DFT results

Task: estimate the RPBE result for the (001) surface of ReMn2Rh3 (P4/mmm).
Answer: nitrogen adsorption energy calculated with the RPBE functional -1.00 eV, oxygen adsorption energy calculated with the RPBE functional -0.89 eV and RPBE adsorption energy of N relative to that of O -0.11 eV